r2SCAN meta-GGA run on HfZn4 [Imma] finished: absorptive part of the interband relative permittivity at 0.5 eV = 58, absorptive part of the interband relative permittivity at 0.75 eV = 36, absorptive part of the interband relative permittivity at 1 eV = 31, absorptive part of the interband relative permittivity at 1.25 eV = 28, absorptive part of the interband relative permittivity at 1.5 eV = 29, absorptive part of the interband relative permittivity at 2 eV = 21
r2SCAN meta-GGA run on MnPdAuIn [F-43m] finished: absorptive part of the interband relative permittivity at 0.5 eV = 52, absorptive part of the interband relative permittivity at 0.75 eV = 19, absorptive part of the interband relative permittivity at 1 eV = 8.7, absorptive part of the interband relative permittivity at 1.25 eV = 16, absorptive part of the interband relative permittivity at 1.5 eV = 9.9, absorptive part of the interband relative permittivity at 2 eV = 3.4